compound; symmetry; functional; result
Fe2CoNi; Pmmm; DFT (PBEsol); total magnetic moment 7.00 μB/formula unit
LaPtH6; R-3m; r2SCAN meta-GGA; magnetic moment 0.00 μB per formula unit